DFT-LDA gives AlBN2 (Pmm2) a cell volume of 174.6 Å³ and a number of atoms in the cell of 16.
r²SCAN predicts that Ga2Pd3Zr3Sb (P3m1, No. 156) has a cell volume (9 atoms) of 182.0 Å³.
PET-OMat-S (machine-learned potential) predicts that Pt2GeSi (Pmn21, No. 31) has a cell volume of 128.5 Å³ and a number of formula units Z of 2.
r²SCAN predicts that Na2B2O5H2 (C2, No. 5) has a cell volume (22 atoms) of 216.9 Å³.